Task: estimate the r²SCAN+rVV10 result for RhPoCl [No. 12].
Answer: average Bader charge of Rh 0.12 e, average Bader charge of Po 0.44 e and average Bader charge of Cl -0.56 e

Q: What does Boltzmann equation in r²SCAN, with Ge's mass set to 28.1 give for GeSi7 [No. 215] (temperature: 300, mass of: Ge, mass: 28.1)?
A: The off-diagonal share of the phonon thermal conductivity at 300 K from r2SCAN Boltzmann transport with one atomic species assigned a different mass is 0.77 %, the Γ_4ph/Γ_total of heat-carrying phonons at 300 K (r2SCAN, BTE, mass of one element changed) is 7.6 %, the mean free path above which phonons carry half of the heat at 300 K (Boltzmann transport equation, r²SCAN, altered mass for one element) is 532.2 nm, the κ_L along a at 300 K (BTE, r2SCAN, one element's mass modified) is 141.34 W/mK, the b-axis lattice thermal conductivity at 300 K (BTE, r2SCAN) with the atomic mass of one element changed is 141.34 W/mK and the κ_L along c at 300 K (r2SCAN BTE, mass of one atomic species changed) is 141.34 W/mK.

Task: estimate the SG4 result for Bi10Te3 [No. 166].
Answer: theoretical band-gap energy 0.00 eV

Task: estimate the r²SCAN+rVV10 result for Bi3GaS6 [Cmc21].
Answer: specific heat at constant volume at 298 K 0.262 J/g·K

Task: estimate the HSE06 result for alpha-Ga4GeO8 (temperature: 300).
Answer: lattice thermal conductivity along the most conductive direction at 300 K from the Boltzmann transport equation with HSE06 22.15 W/mK, HSE06-BTE average κ_lat at 300 K with no isotope scattering 15.09 W/mK, fraction of the scattering of heat-carrying phonons arising from four-phonon (4ph) processes in an HSE06 Boltzmann transport calculation at 300 K 4.5 %, cutoff MFP giving half of the total lattice thermal conductivity at 300 K by the BTE with the HSE06 hybrid functional 56.8 nm, κ_L along a at 300 K (HSE06, BTE) 9.33 W/mK and b-axis lattice thermal conductivity at 300 K (HSE06, phonon BTE) 22.15 W/mK

Task: estimate the revTPSS result for TiMnGe [No. 189].
Answer: density 7.25 g cm⁻³ and electronic density of states at the Fermi level N(E_F) 0.39 per eV per atom

Task: estimate the rVV10 result for tantalum(IV) sulfide [No. 166].
Answer: lowest ω_opt(Γ) (< 0 if imaginary) 204.9 cm-1

Task: estimate the r²SCAN result for La4InAl [No. 12].
Answer: net spin moment 0.00 μ_B/atom

Q: What does r²SCAN give for VFe4Pt5 [No. 123]?
A: The Fermi-level DOS including spin-orbit effects is 0.62 per eV per atom and the cohesive energy including spin-orbit coupling is 5.26 eV per atom.

Q: What does r²SCAN give for MgCo2Si [No. 123]?
A: The DOS at the Fermi level is 0.23 per eV per atom.

Task: estimate the r²SCAN result for Ti6PtGa [No. 200].
Answer: average spin moment m_s per Ti site including the moments it induces 0.11 Bohr magnetons

Task: estimate the HSE06 result for N on S's site in BaAgSF [P4/nmm].
Answer: charge-state transition level (+1/0) referenced to the VBM 0.43 eV, charge-state transition level (+1/0) under the CBM 2.09 eV, charge-state transition level (0/−1) referenced to the VBM 1.34 eV and charge-state transition level (0/−1) under the CBM 1.18 eV